When AsSCl in Pnma is calculated with r2SCAN+rVV10, the net magnetic moment μ is 0.00 μB/atom.